Calculated properties

a film of Cu(100) (Fm3̄m) on CoF₂(100) (P4₂/mnm) was studied in r2SCAN+rVV10 (remark: this method failed a lab check: work of separation), where its work of separation equals 0.847 J m-2. Within r2SCAN+rVV10, a film of SrWO₄(112) (I4₁/a) on CuAlSe₂(101) (I4̄2d) is found to have a work of separation of 0.74 J m-2, a shortest distance across the interface of 1.78 Å and an interface dipole of -1.07 eV.